{"compound": "HfO2(100) [Pca2_1]/ScTaO4(010) [P2/c] interface", "method": "r2SCAN+rVV10 with HSE06 band edges", "valence band discontinuity ΔE_v (positive if higher in HfO2) [eV]": 0.134, "conduction band discontinuity ΔE_c (positive if higher in HfO2) [eV]": 0.382}
{"compound": "orthorhombic rubidium cadmium chloride", "space_group": "No. 62", "system": "at 300 K", "method": "r2SCAN+rVV10", "wavenumber below which modes carry 50% of the heat in a polycrystal with 100 nm grains [cm⁻¹]": 35, "wavenumber below which modes carry 90% of the heat in a polycrystal with 100 nm grains [cm⁻¹]": 90}
{"compound": "tetragonal Sn4S5", "space_group": "No. 87", "method": "r2SCAN+rVV10", "average on-site force constant of Sn [N/m]": 70, "average on-site force constant of S [N/m]": 52}
{"compound": "tetragonal Zr2Cu2GeSiAs2", "space_group": "No. 115", "method": "PBEsol", "lowest zone-center optical phonon frequency (negative if imaginary) [cm⁻¹]": 98.46, "phonon-limited basal-plane resistivity at 300 K [μΩ cm]": 13.69, "c-axis electron-phonon resistivity at 300 K [μΩ cm]": 45.05, "electron-phonon coupling parameter": 0.154, "electronic MFP λ_e (T = 300 K) [nm]": 19.70}
{"compound": "tetragonal Ir8Ni", "space_group": "No. 139", "method": "N12", "D(E) averaged from about 0.2 eV below to about 0.2 eV above E_F [states/eV per atom]": 1.148}
{"compound": "LaAlBr6", "space_group": "P-1", "method": "r2SCAN+U ΔSCF, scaled to measurement", "estimated lowest 4f→5d absorption energy of Ce³⁺ [eV]": 3.55}
{"compound": "tetragonal Au2HgGeTe4", "space_group": "No. 121", "system": "-1% uniaxial strain along [100]", "method": "PET-MAD-S 1.6 (machine-learned potential)", "lowest zone-center optical phonon frequency (negative if imaginary) [cm⁻¹]": 12.00}
{"compound": "monoclinic C6H14CuN2O5", "space_group": "No. 15", "method": "r2SCAN+rVV10", "size of the Cu NMR quadrupolar coupling C_Q [MHz]": 53.6, "frequency of the uppermost Cu NQR line [MHz]": 27.7}
{"compound": "tetragonal Ni5SbAs", "space_group": "No. 123", "method": "HSE06", "maximum magnitude of the atomic-sphere moment μ(Ni) [μ_B]": 0.32}
{"compound": "La2RhPt7P", "space_group": "Amm2", "method": "r2SCAN", "bulk modulus K [GPa]": 177}
{"compound": "rhombohedral aluminum sulfide", "space_group": "No. 167", "system": "n-type carriers", "method": "r2SCAN + spin-orbit coupling", "max. power factor/τ (Seebeck magnitude ≥ 100 μV/K, T = 600 K) [×10¹⁰ W/(m K² s)]": 16, "max. power factor/τ (Seebeck magnitude ≥ 100 μV/K, T = 900 K) [×10¹⁰ W/(m K² s)]": 39}
{"compound": "orthorhombic Y2InN", "space_group": "No. 63", "method": "r2SCAN", "volume dependence of the magnetic moment, ∂ln m/∂ln V": 0.15, "bulk modulus under hydrostatic loading [GPa]": 91.0}
{"compound": "orthorhombic Mg2Cu5O7", "space_group": "No. 44", "method": "PBEsol", "V/N [A^3/atom]": 11}
{"compound": "tetragonal AgHg2GaSe4", "space_group": "No. 121", "method": "HSE06", "theoretical smallest direct gap [eV]": 0.60}
{"compound": "trigonal SnPbGe2Te6", "space_group": "No. 149", "method": "vdW-DF3-opt2", "remark": "doubtful: the cell and its end members may not have kept one structure", "enthalpy of mixing ΔH_mix from the P-31m end members SnGeTe3 and PbGeTe3 [meV per atom]": -4.323}
{"compound": "rhombohedral Ba2Au3", "space_group": "No. 166", "method": "MACE-MPA-0 (machine-learned potential)", "V/N [A^3/atom]": 33}
{"compound": "rhombohedral PbGe51 (11-20)", "space_group": "No. 146", "method": "r2SCAN", "surface formation energy [J m⁻²]": 1.1}
{"compound": "ZrP5", "space_group": "P21/m", "method": "r2SCAN", "total magnetic moment per atom [μB/atom]": 0.0}
{"compound": "tetragonal Ni3Pt", "space_group": "No. 139", "system": "platinum 4f core state, reference: platinum, in space group 225", "method": "r2SCAN", "Fermi-level-referenced binding energy (BE) [eV]": 71.74, "binding energy shift ΔE_B [eV]": 0.67, "initial-state component of the XPS chemical shift [eV]": 0.29, "core-level shift due to final-state effects [eV]": 0.38}
{"compound": "Hg2SO4", "space_group": "P2/c", "method": "r2SCAN+rVV10", "elastic shear modulus [GPa]": 16.2, "Young's modulus E [GPa]": 43.8, "Poisson ratio": 0.35, "theoretical density [g/cm3]": 7.20, "bulk modulus under hydrostatic loading [GPa]": 44.6, "A_U": 2.2}
{"compound": "cubic PtZnIn", "space_group": "No. 216", "method": "HSE06", "lowest zone-center optical phonon frequency (negative if imaginary) [cm⁻¹]": 132.3}
{"compound": "orthorhombic CaP4O11", "space_group": "No. 64", "system": "substitutional chlorine on the oxygen site, site 8f at 0 0.13 0.4, in the growth that favours it most", "method": "r2SCAN with HSE06 band edges", "defect formation energy at the valence band maximum (q = +1) [eV]": -2.25, "defect formation energy at the valence band maximum (q = 0) [eV]": 1.99, "defect formation energy at the valence band maximum (q = -1) [eV]": 5.93}
{"compound": "HP2-silicon disulfide", "space_group": "No. 14", "system": "valence-band holes", "method": "HSE06 + spin-orbit coupling", "largest ratio of power factor to scattering time at 300 K [×10¹⁰ W/(m K² s)]": 7.3, "largest ratio of power factor to scattering time at 600 K [×10¹⁰ W/(m K² s)]": 9.1}
{"compound": "monoclinic CaY2ZrN4", "space_group": "No. 10", "method": "r2SCAN", "R at λ = 450 nm [%]": 26, "R at λ = 550 nm [%]": 27, "R at λ = 633 nm [%]": 29, "R at λ = 650 nm [%]": 29}
{"compound": "tetragonal Ba3Sc2O5Te", "space_group": "No. 123", "method": "r2SCAN", "Bader partial charge averaged over Ba sites [e]": 1.48, "Bader partial charge averaged over Sc sites [e]": 2.03, "Bader partial charge averaged over O sites [e]": -1.42, "Bader partial charge averaged over Te sites [e]": -1.38}
{"compound": "Rh5Pt", "space_group": "P-62m", "system": "neutral Pt vacancy, 36-atom cell, Rh-rich", "method": "r2SCAN+rVV10", "remark": "doubtful: it includes the strain energy of another functional's geometry", "energy of formation [eV]": 2.1}
{"compound": "monoclinic Rb2CdU2Se6", "space_group": "No. 12", "method": "r2SCAN+rVV10", "magnetic moment at the U site [μ_B]": 2.04}
{"compound": "monoclinic BiSb3Se6", "space_group": "No. 11", "system": "vacant bismuth site", "method": "HSE06", "(3−/+) thermodynamic transition level above the valence band edge [eV]": 0.14, "(3−/+) thermodynamic transition level below the conduction band edge [eV]": 0.69}
{"compound": "orthorhombic CaIrGe2", "space_group": "No. 63", "method": "r2SCAN", "bulk resistivity times mean free path along the axis where the product is largest [×10⁻¹⁶ Ω m²]": 26.1}
{"compound": "Sc4As2TeSe", "space_group": "P2/m", "method": "r2SCAN", "E_form [eV/atom]": -1.6}
{"compound": "tetragonal BaAcFeO4", "space_group": "No. 107", "method": "r2SCAN+U", "number of electrons in occupied 5p states per Ba atom": 5.8, "normalized first moment of the occupied Ba 5p projected density of states about the VBM [eV]": -10.69, "number of electrons in occupied 3d states per Fe atom": 5.7, "normalized first moment of the occupied Fe 3d projected density of states about the VBM [eV]": -5.38, "number of electrons in occupied 6d states per Ac atom": 1.1, "normalized first moment of the occupied Ac 6d projected density of states about the VBM [eV]": -2.43}
{"compound": "Mg2PdPt", "space_group": "Cmmm", "method": "r2SCAN", "principal EFG component V_zz at the Mg site [×10²¹ V/m²]": -0.80, "asymmetry parameter of the electric field gradient at Mg": 0.43, "size of the Mg NMR quadrupolar coupling C_Q [MHz]": 3.87, "frequency of the uppermost Mg NQR line [MHz]": 1.12, "principal EFG component V_zz at the Pd site [×10²¹ V/m²]": 4.56, "asymmetry parameter of the electric field gradient at Pd": 0.62}